Calculated properties

| compound | symmetry | functional | result |
|---|---|---|---|
| Ta₄FeCo | I422 | DFT-PBEsol | volume of the conventional unit cell 181.4 Å³; number of atoms in the cell 12; volume per atom 15.12 Å³ |
| Nb₅Pt₃ | Cmmm | DFT-HSE06 | volume of the conventional unit cell (16 atoms) 265.9 Å³ |
| LiCa₂BiO | P4/mmm | r²SCAN+rVV10 | volume of the conventional unit cell (Z = 1) 100.9 Å³ |
| RuGe | F4̄3m | LAK | volume of the conventional unit cell 172.0 Å³; number of formula units Z 4; volume per atom 21.51 Å³ |